Calculated properties

r2SCAN meta-GGA run on (011̄5)-oriented YFe₃ surface (No. 166) finished: work function = 3.37 eV
r2SCAN meta-GGA run on (100)-oriented NbMoGe₄ surface (No. 12), 12.5 Å film finished: work function = 4.28 eV
r2SCAN meta-GGA run on (310)-oriented CsCl-type RuAl surface finished: work function = 4.18 eV
r2SCAN meta-GGA run on (101̄2)-oriented Zr₂TiN₃ surface (No. 164) finished: work function = 2.29 eV
HSE06 hybrid DFT run on (112̄0)-oriented LaNiGa surface (No. 194), 6.4 Å film finished: work function = 3.34 eV
HSE06 hybrid DFT run on (010)-oriented NiAuSn₄ surface (No. 14), 12.7 Å film finished: work function = 4.43 eV
DFT (PBEsol) run on (010)-oriented LaPdZn₂Si surface (No. 44), 8.6 Å film finished: work function = 3.52 eV
DFT (PBEsol) run on (110)-oriented Ba₂IrO₆ surface (No. 225), 8.6 Å film finished: work function = 5.33 eV
r2SCAN meta-GGA run on (110)-oriented Co₂B surface (No. 140), top layer Co, then 2 B finished: work function = 4.39 eV
DFT (PBEsol) run on (110)-oriented LaRhGe₃ surface (No. 107) finished: work function = 3.99 eV
r2SCAN meta-GGA run on (0001)-oriented Ca₂PdAuAs₂ surface (No. 187), top layer AuAs, then Ca finished: work function = 5.60 eV
HISS run on AgCu4Al2 (I4/mmm), (100) surface, 6.0 Å film (remark: doubtful: the cells may differ in a second way, such as a distortion that only some of them made, so their differences needn't come from the stated change) finished: work function = 3.88 eV
r2SCAN meta-GGA run on NbFeGe (Amm2), (011) surface, ending in half a plane of Fe over NbFeGe finished: work function = 4.29 eV
r2SCAN meta-GGA run on (100)-oriented ScPd₂In₄ surface (No. 123), top layer ScPdIn₂, then PdIn₂ finished: work function = 4.09 eV
r2SCAN meta-GGA run on (100)-oriented Mg₄NiO₅ surface (No. 12), 4.3 Å film finished: work function = 4.26 eV
r2SCAN meta-GGA run on (011̄2)-oriented Lu₂CoRu₃ surface (No. 166) finished: work function = 3.68 eV